When a neutral vacancy on the oxygen sublattice in SnSr2O4 (No. 64) (8e site (0.25, 0.48, 0.25), under O-rich conditions) is calculated with r²SCAN, the E_f (unrelaxed) is 5.17 eV and the change in total magnetic moment is 0.0 μ_B.